Q: What does r2SCAN meta-GGA give for Zr2RuCu [Fm-3m]?
A: The heat of formation is -0.38 eV/atom.

Task: estimate the SevenNet-0 (machine-learned potential) result for ZrRuCoSi2 [I-4m2].
Answer: heat of formation -0.80 eV/atom

Task: estimate the r2SCAN meta-GGA result for KLiCoS2 [P21/c].
Answer: heat of formation -1.13 eV/atom

Q: What does r2SCAN+rVV10 give for SrCaAl4As4 [P-3m1]?
A: The heat of formation is -0.82 eV/atom.

Task: estimate the r2SCAN meta-GGA result for Y2Mg4Ga2Si [Pmc21].
Answer: heat of formation -0.44 eV/atom

Q: What does r2SCAN meta-GGA give for Ga4Al2O9 [P-3c1]?
A: The heat of formation is -2.48 eV/atom.

Q: What does r2SCAN meta-GGA give for NaZnH3 [C2/c]?
A: The heat of formation is -0.15 eV/atom.

Task: estimate the r2SCAN meta-GGA result for LaCoBN [P4/nmm].
Answer: heat of formation -0.97 eV/atom

Task: estimate the r2SCAN+rVV10 result for MoTeO6 [R-3].
Answer: heat of formation -1.50 eV/atom

Q: What does r2SCAN+rVV10 give for K11Na10Cl21 [Imm2]?
A: The heat of formation is -2.18 eV/atom.

Task: estimate the r2SCAN meta-GGA result for EuMgGe [Pnma].
Answer: heat of formation -0.66 eV/atom

Q: What does r2SCAN meta-GGA give for ScNi3Ru3P4 [P-6]?
A: The heat of formation is -0.80 eV/atom.

Task: estimate the r2SCAN+rVV10 result for Ga4Te7Cl2 [P2/m].
Answer: heat of formation -0.55 eV/atom

Q: What does WC give for LaSi2Ge2 [P-3m1] (remark: doubtful: it includes the strain energy of another functional's geometry)?
A: The heat of formation is -0.28 eV/atom.

Q: What does r2SCAN meta-GGA give for Sc3VH8 [Pm-3m]?
A: The heat of formation is -0.62 eV/atom.

Q: What does PET-MAD-S 1.6 (machine-learned potential) give for SrCa3S4 [Pm-3m]?
A: The heat of formation is -2.47 eV/atom.